formula  space group  case  method  coefficient of the T-linear term in the electronic heat capacity [mJ/(mol K²)]
CaNiGe  P4/nmm  (100) surface, 6.2 Å film  PBEsol+DMFT  4.668